Computed values

YHOSe (space group P21/m); r²SCAN+D3(BJ)-ATM; unit cell volume (8 atoms) 132.6 Å³